1. Sr2ZnP2 [Cmc21], V(P), 4a (0, 0.44, 0.8): r2SCAN+rVV10 with HSE06 band edges (remark: further charges may be stable) unpaired electrons (charge +2) 1, unpaired electrons (charge +1) 0.00, unpaired electrons (charge 0) 1, unpaired electrons (charge -1) 0.00
2. Na5GaGe2 [P21/m]: r2SCAN shear modulus 12 GPa, Young's modulus 31 GPa
3. 1L-MoTe2/1L-MoxW1−xTe2 (x = 0.75): r2SCAN+rVV10 with HSE06 band edges electron barrier from the lower sheet into the upper -0.0678 eV
4. trirubidium arsenide [P63/mmc]: r2SCAN+rVV10 electron effective mass 0.15 m_e
5. P42/mnm MgH2(110) grown on P63/mmc YCuO2(11-22): r2SCAN+rVV10 with HSE06 band edges valence offset (film less substrate) -0.39 eV, conduction offset (film less substrate) 0.56 eV
6. YScGa3 [Cmcm]: r2SCAN field gradient Vzz (Y) -1.99 ×10²¹ V/m², field gradient's asymmetry (Y) 0.51, field gradient Vzz (Sc) -1.27 ×10²¹ V/m², field gradient's asymmetry (Sc) 0.12, quadrupole coupling size (Sc) 6.78 MHz, highest NQR line (Sc) 1.45 MHz
7. Ni12AlAgCu2 [P-1], +3% biaxial strain in the (010) plane, other dimensions held: r2SCAN magnetic moment 0.44 μB/atom
8. K2TlGaSe6 [Cm]: optB88-vdW (remark: doubtful: it includes the strain energy of another functional's geometry) formation energy -0.53 eV/atom